DFT results

r2SCAN predicts that Al2Pt3Ni3 (Fmmm, #69) has an average distance d_avg from Pt to the 12 nearest atoms of 2.642 Å.